First-principles data

r2SCAN+U gives CdNi2TeO6 (#146) a volume of 11 Å³/atom.
HSE06 predicts that ScAgGa2 (#123) has a calculated band gap of 0.0 eV.
r2SCAN+rVV10 predicts that R-3m Ca2AsI(0001) on P-3m1 CaMg2As2(0001) has a work of separation of 0.22 J/m², a shortest distance across of 3.04 Å and an interface dipole of -0.59 eV.
HSE06 predicts that H_{i} in Cd4SeS3 (#31) (remark: further charges may be stable) has a transition level above valence band (+1/-1) of 1.99 eV and a transition level below conduction band (+1/-1) of 0.06 eV.
PBEsol predicts that Na2AuF (#166) has a formation energy of -1.3 eV/atom.
HSE06 predicts that Ca2AuMg (#123) (on the lattice of Ca2AuAg) has a calculated band gap of 0.0 eV.
r2SCAN+U gives neutral Va_{O} in VSiO(PO4)2 (#130) (site 4c at 0.25 0.25 0.45, O-rich) a change of net moment of 2 μB.
r2SCAN predicts that Cs12Rb3Au4 (#229) has a magnetic moment of 0.0 μB/atom.